Q: What does isotropic Eliashberg theory in r2SCAN give for Ti3C2As [P63/mmc]?
A: The T_c (iso. Eliashberg, r2SCAN, incl. any SOC correction) is 13.4 K.

Q: What does isotropic Eliashberg theory in r2SCAN give for BaNi8P4 [I4/m]?
A: The T_c (iso. Eliashberg, r2SCAN, incl. any SOC correction) is 0.2 K.

Task: estimate the isotropic Eliashberg theory in r2SCAN result for Zr3Ru [I-42m] (spin-orbit: if heavy).
Answer: T_c (iso. Eliashberg, r2SCAN, incl. any SOC correction) 9.8 K

Task: estimate the Eliashberg theory (on r2SCAN's linear response, with PBEsol's spin-orbit correction) result for LaScSb2 [R-3m] (spin-orbit: if heavy).
Answer: T_c (iso. Eliashberg, r2SCAN, incl. any SOC correction) 0.0 K, r2SCAN superconducting critical temperature from the anisotropic Eliashberg equations with any spin–orbit coupling (SOC) correction applied 0.0 K, r2SCAN electron-phonon coupling constant λ including any spin-orbit correction 0.10, ω_log (r2SCAN, with any SOC correction) 15.0 meV, γ (r2SCAN, with SOC correction if any) 1.30 mJ/(mol K²) and λ⟨ω²⟩ 30 meV²